DFT results

[DFT-r2SCAN] Na3AmF8 [I4/mmm]: elastic constant C11 = 102 GPa, elastic constant C12 = 24.3 GPa, elastic constant C13 = 24.4 GPa, elastic constant C33 = 104 GPa, elastic constant C44 = 16.4 GPa, elastic constant C66 = 19.0 GPa
[DFT-r2SCAN] Zr4CN [I4_1md, no. 109]: elastic constant C11 = 320 GPa, elastic constant C12 = 89.8 GPa, elastic constant C13 = 97.1 GPa, elastic constant C33 = 337 GPa, elastic constant C44 = 108 GPa, elastic constant C66 = 50.5 GPa
[r2SCAN+rVV10] ZrI4 [C2/c]: elastic constant C11 = 18.5 GPa, elastic constant C12 = 6.8 GPa, elastic constant C13 = 10.4 GPa, elastic constant C22 = 18.1 GPa, elastic constant C23 = 9.7 GPa, elastic constant C33 = 18.8 GPa
[r2SCAN+rVV10] AgPdTe4 [P2/m]: elastic constant C46 = 17.7 GPa
[DFT-r2SCAN] Mg8PtAg2 [C2/m, no. 12]: elastic constant C11 = 82.7 GPa, elastic constant C12 = 21.2 GPa, elastic constant C13 = 36.8 GPa, elastic constant C22 = 109 GPa, elastic constant C23 = 44.3 GPa, elastic constant C33 = 99.4 GPa
[r2SCAN+U] SrV2(P2O7)2 [P-1, no. 2]: elastic constant C44 = 35.7 GPa, elastic constant C55 = 62.1 GPa, elastic constant C66 = 33.6 GPa, elastic constant C14 = -5.1 GPa, elastic constant C15 = -19.9 GPa, elastic constant C16 = 13.4 GPa
[DFT-r2SCAN] Ni4Au2Sn7 [C2/m, no. 12]: elastic constant C44 = 42.4 GPa, elastic constant C55 = 51.8 GPa, elastic constant C66 = 43.3 GPa, elastic constant C15 = -0.3 GPa, elastic constant C25 = -5.9 GPa, elastic constant C35 = 3.6 GPa
[DFT-r2SCAN] CaNiPtSi2 [I-4m2, no. 119]: elastic constant C11 = 198 GPa, elastic constant C12 = 63.0 GPa, elastic constant C13 = 94.3 GPa, elastic constant C33 = 208 GPa, elastic constant C44 = 71.1 GPa, elastic constant C66 = 22.4 GPa
[r2SCAN+U] AgMn(PO4)2 [P-1, no. 2]: elastic constant C24 = -1.4 GPa, elastic constant C25 = 10.5 GPa, elastic constant C26 = -5.0 GPa, elastic constant C34 = 15.5 GPa, elastic constant C35 = 29.5 GPa, elastic constant C36 = 9.9 GPa
[DFT-r2SCAN] BaRu2Xe5F22 [Fmmm, no. 69]: elastic constant C44 = 8.6 GPa, elastic constant C55 = 9.4 GPa, elastic constant C66 = -0.1 GPa
[r2SCAN+U] SrNi(CO3)2 [R-3]: elastic constant C15 = -15.9 GPa
[r2SCAN+rVV10 and r2SCAN] PS3F [Pc, no. 7]: elastic constant C46 = -0.7 GPa
[DFT-r2SCAN] SrMgCuSi2 [I-4m2, no. 119]: elastic constant C11 = 125 GPa, elastic constant C12 = 41.3 GPa, elastic constant C13 = 37.2 GPa, elastic constant C33 = 144 GPa, elastic constant C44 = 59.2 GPa, elastic constant C66 = 47.5 GPa
[DFT-r2SCAN] ZrTi4Ni2 [Cmmm]: elastic constant C44 = 37.6 GPa, elastic constant C55 = 67.1 GPa, elastic constant C66 = 42.9 GPa
[DFT-r2SCAN] alpha-BaZr(PO4)2 [C2/m, no. 12]: elastic constant C46 = -12.8 GPa
[DFT-r2SCAN] divanadium pentoxide [Fdd2, no. 43] (remark: elastically unstable): elastic constant C44 = -0.9 GPa, elastic constant C55 = 9.1 GPa, elastic constant C66 = 0.0 GPa